{"compound": "Ti₃B₃N", "space_group": "#63", "method": "r²SCAN", "atomic volume [Å3/atom]": 9}
{"compound": "Sr₄Cr₃O₁₀", "space_group": "#139", "method": "r2SCAN+U and HSE06", "static dielectric constant κ": 31}
{"compound": "CdHg₃H₄Br₄", "space_group": "#1", "method": "r²SCAN", "average high-frequency dielectric constant": 3.498, "orientationally averaged refractive index in the long-wavelength limit": 1.870}
{"compound": "VNiIr", "space_group": "#8", "method": "r²SCAN", "elastic constant C11 [GPa]": 418, "elastic constant C12 [GPa]": 242, "elastic constant C13 [GPa]": 168, "elastic constant C22 [GPa]": 360, "elastic constant C23 [GPa]": 218, "elastic constant C33 [GPa]": 427}
{"compound": "Ag₂MgSiS₄", "space_group": "#82", "method": "r²SCAN", "maximum squared thickness-shear coupling factor [%]": 10.5, "highest e31,f under substrate clamping [C m⁻²]": 0.47, "energy harvesting figure of merit in the optimum orientation [GPa]": 3.2}
{"compound": "GdHg", "space_group": "#221", "method": "r²SCAN", "5d-projected local density of states at the Fermi level per eV per gadolinium atom": 0.95, "4f-projected local density of states at the Fermi level per eV per gadolinium atom": 0.045, "5d-projected local density of states at the Fermi level per eV per mercury atom": 0.023}
{"compound": "Sr₂Rh₃IrSn₄", "space_group": "#115", "method": "r²SCAN", "absorption cross section per particle volume (C_abs/V) for a small sphere immersed in water, 400 to 700 nm [μm²/μm³]": 28, "absorption cross section per particle volume (C_abs/V) for a small sphere immersed in water, 700 to 1350 nm [μm²/μm³]": 5.4}
{"compound": "ThZnAsN", "space_group": "#166", "method": "DD-r2SCANH with spin-orbit coupling", "calculated electronic band gap [eV]": 1.3}
{"compound": "columbite-type NiV2O6", "space_group": "Pbcn", "method": "r2SCAN+U", "effective mass of electrons along the crystallographic c axis [m₀]": 3.2, "me* along a [m₀]": 3.7, "electron effective mass along b [m₀]": 4.5}
{"compound": "15R-SiC", "system": "C monovacancy (V_C), 3a site at (0, 0, 0.32)", "method": "r2SCAN with HSE06 band edges", "emission linewidth at 300 K for hole capture by the +1 charge state [eV]": 0.49}
{"compound": "Ba₂TlPCl₂", "space_group": "#187", "system": "+1.5% isotropic strain within the (0001) plane", "method": "r²SCAN", "atomic volume [Å3/atom]": 36}
{"compound": "SrCaY₂Au₄Zn₄", "space_group": "#12", "system": "-2.4% isotropic strain within the (001) plane", "method": "vdW-DF-cx", "remark": "doubtful: the average over energy may be far from the value at the Fermi level itself, and can even change the other way", "electronic density of states near the Fermi level (within about 0.4 eV) [states/eV per atom]": 0.604}